{"formula": "CaZn5B2N6", "sg": "I4/mmm", "xc": "MACE-MPA-0 (machine-learned potential)", "volume of the unit cell [Å³]": 324.1, "number of formula units Z": 2}